Computed values

| compound | symmetry | theory | remark | bulk over shear modulus | longitudinal sound speed [km/s] | transverse sound speed [km/s] | mean sound speed [km/s] | Debye temperature [K] | minimum lattice thermal conductivity [W/(m K)] |
|---|---|---|---|---|---|---|---|---|---|
| ordered Ba<sub>0.5</sub>Sr<sub>0.5</sub>CuAs<sub>2</sub> | Amm2, no. 38 | DFT (r2SCAN) | metallic, and in good metals electrons carry most of the heat | 2.16 | 4.14 | 2.22 | 2.48 | 263 | 0.61 |
| C6H6IKO4S | P21/c | r2SCAN+rVV10 | - | 1.92 | 3.06 | 1.69 | 1.89 | 241 | 0.66 |
| Ba3Ir2O9 | R-3c | DFT (r2SCAN) | - | 2.47 | 3.99 | 2.05 | 2.29 | 279 | 0.75 |
| Ba<sub>4</sub>Mo<sub>3</sub>O<sub>12</sub>Y | Immm, no. 71 | r2SCAN+U | - | 1.77 | 6.50 | 3.69 | 4.11 | 504 | 1.3 |
| Ba<sub>3</sub>Mg<sub>2</sub> | P4/mmm, no. 123 | DFT (r2SCAN) | metallic, and in good metals electrons carry most of the heat | 1.45 | 2.80 | 1.68 | 1.85 | 153 | 0.26 |
| CLa<sub>6</sub>Te<sub>5</sub> | C2/m, no. 12 | r2SCAN+rVV10 | metallic, and in good metals electrons carry most of the heat | 1.99 | 3.94 | 2.16 | 2.41 | 227 | 0.46 |
| Ca<sub>2</sub>F<sub>6</sub>Mn | P4<sub>2</sub>/mnm, no. 136 | r2SCAN+U | - | 3.09 | 6.05 | 2.88 | 3.24 | 391 | 1.1 |
| BaMg3Al2 | C2/m | DFT (r2SCAN) | metallic, and in good metals electrons carry most of the heat | 1.72 | 4.95 | 2.83 | 3.15 | 312 | 0.65 |
| CuSSmTe | Pbca, no. 61 | DFT (r2SCAN) | - | 2.11 | 4.12 | 2.22 | 2.48 | 261 | 0.59 |
| CoCrO<sub>6</sub>Sb | P4<sub>2</sub>nm, no. 102 | r2SCAN+U | - | 2.06 | 7.76 | 4.21 | 4.70 | 650 | 1.9 |
| AlGe<sub>2</sub>La<sub>6</sub> | Immm, no. 71 | DFT (r2SCAN) | metallic, and in good metals electrons carry most of the heat | 1.66 | 3.53 | 2.04 | 2.26 | 214 | 0.43 |
| Au<sub>2</sub>Ga<sub>2</sub>LaY | P-3m1, no. 164 | DFT (r2SCAN) | metallic, and in good metals electrons carry most of the heat | 1.98 | 4.00 | 2.20 | 2.45 | 259 | 0.59 |
| Sc4Ru2CuSn | R-3m | DFT (r2SCAN) | metallic, and in good metals electrons carry most of the heat | 3.16 | 5.10 | 2.41 | 2.71 | 309 | 0.81 |
| TiMoN2 | P4/mmm | DFT (r2SCAN) | metallic, and in good metals electrons carry most of the heat | 2.11 | 8.07 | 4.35 | 4.86 | 674 | 2.0 |
| Ca<sub>2</sub>N<sub>4</sub>TaZr | P2/m, no. 10 | DFT (r2SCAN) | metallic, and in good metals electrons carry most of the heat | 1.32 | 7.61 | 4.67 | 5.15 | 659 | 1.7 |
| CaFe<sub>3</sub>N<sub>3</sub> | P2<sub>1</sub>/m, no. 11 | DFT (r2SCAN) | - | 1.44 | 6.25 | 3.75 | 4.15 | 545 | 1.5 |